hybrid DFT (HSE06) predicts that Sn on Dy's site in Dy2O3 in Ia-3 (site 8a at 0 0 0) (remark: 4f levels left out) has an E(-/+) - E_VBM of 3.92 eV and an E_CBM - E(-/+) of 1.56 eV. DFT (r2SCAN) gives orthorhombic Ni1 P1 Y2 in Amm2, orthorhombic a mean atomic volume of 20.3 Å³/atom. DFT (r2SCAN) predicts that Y2Ni2SiC in Immm (remark: metallic, and in good metals electrons carry most of the heat) has a bulk/shear modulus ratio of 2.56, a P-wave velocity VP of 5.89 km/s, a S-wave velocity VS of 2.98 km/s, an average speed of sound of 3.35 km/s, a T_Debye of 391 K and a κL,min of 1.0 W/m·K. r2SCAN+rVV10 predicts that hexagonal Au2 Bi1 La1 in P63/mmc, hexagonal has a volume-specific absorption cross-section σ_abs/V of a small sphere in H₂O (400–700 nm) of 14 μm²/μm³ and a volume-specific absorption cross-section σ_abs/V of a small sphere in H₂O (700–1350 nm) of 5.7 μm²/μm³. hybrid DFT (HSE06) predicts that hexagonal F5 Li5 Mn1 O1 in P-6m2, hexagonal has a theoretical Eg of 3.58 eV. DFT (r2SCAN) predicts that tetragonal La2 O1 Sn2 Y2 in I4/mmm, tetragonal has a mean atomic volume of 27.1 Å³/atom. DFT (r2SCAN) predicts that hexagonal Sb4 Zr5 in P63/mcm, hexagonal has a bulk elastic modulus of 113 GPa. DFT (r2SCAN) gives ZrNi2Cd5 in I4/mmm (on the lattice of ZrNi2Al5) a density of states within about 0.2 eV of the Fermi energy of 0.594 states/eV per atom.